r²SCAN+U predicts that rhodium vanadate [#4] (spin-unpolarized) has a crystal density of 6.07 g/cc.